Formula  Symmetry  System  Method  Remark  Result
Ga₂FeY₈(1 1 0) slab  C2/m  14.3 Å thick film  HSE06  -  calculated band gap 0.00 eV
Ti₂CrTe₆  P-3m1  -  r²SCAN+rVV10  -  resistivity times mean free path along worst axis 83.1 ×10⁻¹⁶ Ω m²; spin polarisation of current -1 %
YAlC  Cmcm  -  r²SCAN + SOC  The undoped crystal's own electrons and holes change the coefficient by 10 μV/K or more up to 10²¹ per cm³ at 300 K, up to 10²¹ at 600 K and up to 10²¹ at 900 K, and the second set's often at heavier doping and lower temperature too. Those values, of which some even have their sign reversed, hang on the overlap, and on giving electrons and holes the same relaxation time. r2SCAN can close a real gap. HSE06 gives these bands no gap  undoped Seebeck coefficient (a, 300 K) -19 μV/K; undoped Seebeck coefficient (a, 600 K) -30 μV/K; undoped Seebeck coefficient (a, 900 K) -31 μV/K; undoped Seebeck coefficient (b, 300 K) -5 μV/K; undoped Seebeck coefficient (b, 600 K) -8 μV/K; undoped Seebeck coefficient (b, 900 K) -8 μV/K
CuRh₅Sc₂Si₂  P4/mbm  -  r2SCAN  -  width of hyperbolic range 0.00 eV; mean interband ε2 from 800 to 2500 nm 36
MnCoNaCl₆  C2/c  -  r²SCAN+U  -  electron mass (along b) 3.2 m_e; electron mass (at 11° from [101]) 28 m_e
Cu₇Pd₅  C2/m  -  r2SCAN  -  permittivity at 633 nm (ε1) -9.5; permittivity at 633 nm (ε2) 17
TiSiO₄ (titanium orthosilicate)  I-4m2  -  HSE06  -  calculated smallest direct gap 4.015 eV
Mo₂PuLi₂O₁₀  P-1  -  r²SCAN+U  -  net magnetic moment 0.13 μB/atom
AlMnCrC  P-3m1  -  r²SCAN + SOC  -  spin magnetisation 0.68 T
Sn₂Cu₂Ir₃Hf₃Sc₂Sb₃  Imm2  -  r2SCAN  -  volume 20.5 Å³/atom
LaHPo  P-6m2  polonium self-interstitial  r²SCAN with HSE06 band edges  further charges may be stable  zero phonon line (electron capture at charge +1) 1.15 eV; relaxation energy (electron capture at charge +1) 0.50 eV; emission peak if radiative (electron capture at charge +1) 0.65 eV; emission width at 300 K (electron capture at charge +1) 0.38 eV
Mo₂C (dimolybdenum carbide)  Pnnm  (1 0 0) facet, top layer half a layer of C, then 2 Mo  r2SCAN  -  surface energy 3.04 J/m2
TiAl₂PbO₆(0 0 1) slab  C2/c  8.3 Å thick film  vdW-DF-C09  -  surface ionization energy 5.87 eV
RhErGe  Pnma  -  r2SCAN  -  mean Bader charge (Er) 1.60 e; mean Bader charge (Rh) -1.07 e; mean Bader charge (Ge) -0.54 e
Sc4MgIr2Ga  R-3m  -  r2SCAN  -  shear modulus 44.1 GPa; Young's modulus 118 GPa; Poisson ratio 0.33; density 7.58 g/cm³; hydrostatic bulk modulus 118 GPa; universal anisotropy index 0.19
Tc₃Mo₄TaLi₇O₂₄  R3  -  r²SCAN+U  -  largest atomic moment 1.44 μB; magnetisation 0.00 T; lead of parallel spins over the best other order -61.4 meV per magnetic atom
CeCl₆F₂  P-1  -  r²SCAN+rVV10  -  volume 23.9 Å³/atom
α-GaPO4  P3121  -  r2SCAN  -  distance to the next valence band 0.00 eV
AgGaO2  Pna21  -  r2SCAN  -  electrons per atom (filled shells, Ag 4d) 9.9; band centre from the valence band top (filled shells, Ag 4d) -1.54 eV; electrons per atom (filled shells, Ga 4s) 0.5; band centre from the valence band top (filled shells, Ga 4s) -6.30 eV; electrons per atom (filled shells, Ga 4p) 0.8; band centre from the valence band top (filled shells, Ga 4p) -4.05 eV
Rb2AgInAs2  Ibam  -  r²SCAN+rVV10  -  electrons per atom (filled shells, In 5p) 1.8; electrons per atom (filled shells, As 4s) 1.7; band centre from the valence band top (filled shells, As 4s) -10.07 eV; electrons per atom (filled shells, As 4p) 4.2; band centre from the valence band top (filled shells, As 4p) -2.02 eV
MoThB₄  Cmmm  -  r2SCAN  -  plasma frequency 2.81 eV; rms Fermi velocity 3.25 ×10⁵ m/s; resistivity times mean free path 22.6 ×10⁻¹⁶ Ω m²; lowest plasma frequency 2.17 eV; highest plasma frequency 3.29 eV; resistivity times mean free path along best axis 16.6 ×10⁻¹⁶ Ω m²
PdHgKF₆  C2  -  r2SCAN  -  formation energy -1.87 eV/atom
Ni4SbAs  Imma  -  r2SCAN  -  unscreened plasma energy of free electrons 3.84 eV; least unscreened plasma energy over polarisations 3.00 eV; lowest plasmon 19.31 eV; plasmonic quality −ε1/ε2 at 633 nm 0.21; sunlight absorbed by an opaque piece 41 %; daylight through a 10 nm film 26 %
K₂Cd(SeO₄)₂·2H₂O  P-1  -  r²SCAN shifted to the HSE06 gap  -  onset of direct absorption at 1 per μm 6.10 eV; calculated onset above band gap 0.88 eV; onset of direct absorption at 10 per μm 6.57 eV; direct absorption at 589 nm 0.00 per μm; efficiency of an ideal solar cell 0.5 μm thick by direct absorption 0.0 %